When Pd2Si3 (P63/mmc) is calculated with r²SCAN, the D_calc is 6.27 g/cm3.
When LuPt (Pnma) is calculated with r²SCAN, the distance between the nearest lutetium and platinum atoms is 2.82 Å.
We ran r²SCAN+U on LaCu3Cr4O12 (Im-3) and found that its longitudinal speed of sound is 7.92 km s⁻¹, its shear wave velocity is 4.47 km s⁻¹, its Debye sound velocity vD is 4.97 km s⁻¹, its θ_Debye is 692 K and its κph,min is 2.0 W/m·K.
We ran r²SCAN+rVV10 on CdZnTe₂(100) (P4̄m2) [zincblende (110)] deposited on InGaP₂(112) (P4̄m2) [zincblende (110)] and found that its ideal work of separation (W_sep) is 0.557 J m-2, its smallest cross-interface atomic separation is 2.27 Å and its interfacial dipole shift is -0.413 eV.
When VFeCoGa (F-43m) is calculated with GGA-PBEsol, the DOS near EF (about ±0.4 eV) is 0.866 states/eV per atom, the spin polarisation near the Fermi level is 43.23 % and the highest spin moment of any atom is 0.544 Bohr magnetons.
We ran r²SCAN on TiNbC₂ (P4/mmm) and found that its electrical resistivity at 300 K is 18.0 μΩ-cm.
We ran r²SCAN on the (010) surface of La6Ru2Zn (C2/m) (10.5 Å film) and found that its work function is 2.91 eV.
When Cu₂Co(AsO₄)₂ (P1̄) is calculated with r²SCAN+U, the computed direct gap Eg^dir is 2.00 eV.